Q: What does r2SCAN meta-GGA give for tetragonal La₂Zn₄SnGe₃ in No. 115?
A: The ρλ along the worst axis is 93.1 ×10⁻¹⁶ Ω m².

Q: What does r2SCAN meta-GGA give for orthorhombic ScZnAlSn in No. 47?
A: The ρλ along the worst axis is 13.6 ×10⁻¹⁶ Ω m².

Task: estimate the r2SCAN meta-GGA result for hexagonal Hf₂VAl₃ in No. 194.
Answer: ρλ along the worst axis 78.1 ×10⁻¹⁶ Ω m² and transport spin polarisation 29 %

Q: What does r2SCAN meta-GGA give for Ca2MgGa2 in C2/m?
A: The ρλ along the worst axis is 25.1 ×10⁻¹⁶ Ω m².

Task: estimate the r2SCAN meta-GGA result for orthorhombic Pu₃Co in No. 63.
Answer: ρλ along the worst axis 38.0 ×10⁻¹⁶ Ω m²

Q: What does r2SCAN+rVV10 give for tetragonal La₅Al₄Br₄ in No. 140?
A: The ρλ along the worst axis is 52.6 ×10⁻¹⁶ Ω m².

Task: estimate the r2SCAN meta-GGA result for orthorhombic Ta₇Mo in No. 65.
Answer: ρλ along the worst axis 7.77 ×10⁻¹⁶ Ω m²

Q: What does r2SCAN meta-GGA give for orthorhombic LaPd₂Bi in No. 59?
A: The ρλ along the worst axis is 75.2 ×10⁻¹⁶ Ω m².